Formula	Theory	Conduction band offset E_c(Si0.90625Sn0.09375) − E_c(Si0.15625Ge0.84375) [eV]	Calculated energy gap of Si0.15625Ge0.84375 [eV]
Si0.15625Ge0.84375/Si0.90625Sn0.09375 heterojunction grown on Ge(001)	HSE06 with spin–orbit coupling	-0.608	0.844